Calculations on a Mo dopant on a C site (Mo_C) in 4H-SiC (on the 2b lattice site, (x, y, z) = (1/3, 2/3, 0.44)) with r²SCAN with HSE06 band edges (remark: further charges may be stable) yield a zero-phonon line for hole capture in charge state 0 of 1.81 eV, a d_FC (hole capture, initial charge state 0) of 0.26 eV, a ⟨ħω⟩ (h⁺ capture, initial q = 0) of 79 meV, a lower limit of the Huang-Rhys parameter for hole capture at q = 0 of 3.3, a classical activation energy for non-radiative capture of a hole by the defect with charge 0 of 2.32 eV and a luminescence peak if a centre of charge 0 captures a hole radiatively of 1.55 eV. Calculations on tetragonal MnAu8 [I4/mmm, no. 139] with PBEsol yield a Drude plasma frequency for carriers of each spin separately of 3.7 eV, a per-spin electronic density of states D(E_F) of 0.21 per eV per atom, a spin-resolved e–ph coupling parameter, either spin of 0.31 and a transport EPC parameter in each spin channel of 0.31. Calculations on tetragonal Ti4RuHg [P4/mmm, no. 123] with r²SCAN yield a theoretical density of 8.19 g cm⁻³, an energy relative to the most stable decomposition products of 32 meV per atom, a cohesive energy of 4.59 eV per atom and a density of states at the Fermi level of 0.69 per eV per atom. Calculations on orthorhombic La2PN4 [Pnma, no. 62] with r²SCAN yield a La 5d electron count per atom (filled states) of 1.3, a normalized first moment of the occupied La 5d projected density of states about E_F of -2.58 eV, a La 4f electron count per atom (filled states) of 0.2, a normalized first moment of the occupied La 4f projected density of states about E_F of -1.57 eV, a P 3p electron count per atom (filled states) of 1.1 and a normalized first moment of the occupied P 3p projected density of states about E_F of -4.46 eV.